Computed values

formula, space group, system, functional, remark, result
C3H6N8Na2O4, P-1, -, DFT-HSE06, -, calculated least direct gap 4.45 eV; calculated band gap with spin-orbit coupling 4.36 eV
ZrVI6, P-31m, -, r2SCAN+U+rVV10, -, elastic constant (C11) 22.7 GPa; elastic constant (C12) 5.4 GPa; elastic constant (C13) 4.0 GPa; elastic constant (C33) 50.2 GPa; elastic constant (C44) 4.9 GPa; elastic constant (C15) 0.0 GPa
MgTiV(PO4)3, Cc, -, r2SCAN+U, -, elastic constant (C11) 199 GPa; elastic constant (C12) 85.9 GPa; elastic constant (C13) 93.0 GPa; elastic constant (C22) 247 GPa; elastic constant (C23) 112 GPa; elastic constant (C33) 230 GPa
LaRu2Al2B, P4/mmm, -, DFT-r2SCAN, -, net moment 0.00 μB/atom
CsGaHP3O10, C2, p-type carriers, r2SCAN + SOC, "The holes are so heavy that they may hop rather than move in bands, which the calculation assumes", highest power factor over relaxation time (300 K) 9.7 ×10¹⁰ W/(m K² s); highest power factor over relaxation time (600 K) 9.7 ×10¹⁰ W/(m K² s); highest power factor over relaxation time (900 K) 11 ×10¹⁰ W/(m K² s)
Cs2LiAl3F12, R-3m, "Mg substitutional on Li (Mg_Li), under the most favorable growth conditions for the defect", r2SCAN with HSE06 band edges, -, formation energy with Fermi level at valence band top (charge +1) -7.20 eV; formation energy with Fermi level at valence band top (charge -1) 10.41 eV
baddeleyite-type HfO2, -, Zr–W complex (Zr_Hf–W_Hf), DFT-HSE06, some electrons of W_Hf–Zr_Hf(-3) may be the host's own, net spin moment (charge -3) 1 μB
CdSnAs2 (110) (I-42d) on top of ZnTe (110) (F-43m), -, -, r2SCAN+rVV10, -, work of separation 1.06 J/m²; shortest distance across 2.39 Å; interface dipole -0.03 eV
Zn2TiF8, C2/m, -, DFT-r2SCAN, -, gap slope with pressure -8.8 meV/GPa; calculated gap slope with log volume 0.65 eV; calculated least direct gap slope with log volume 0.33 eV; hydrostatic bulk modulus 74.1 GPa
B4Al2PSb5, P3m1, -, DFT-PBEsol, -, density of states within about 0.4 eV of the Fermi level 0.150 states/eV per atom; shear modulus (Hill average) 50.39 GPa; Young's modulus (Hill average) 126.6 GPa; elastic constant C11 153.5 GPa; elastic constant C12 51.75 GPa; elastic constant C13 42.16 GPa
Ba2PtPuO6, C2/m, -, DFT-r2SCAN, -, energy above hull 24 meV/atom; cohesive energy 5.54 eV/atom; density 8.26 g/cm³; formation energy with spin-orbit coupling -2.584 eV/atom
RbKNa2SeS, Imm2, -, DFT-PBEsol, -, lowest optical phonon at the zone centre (negative if imaginary) 51.68 cm⁻¹; mean electronic relative permittivity 3.813; long-wavelength refractive index (mean over directions) 1.953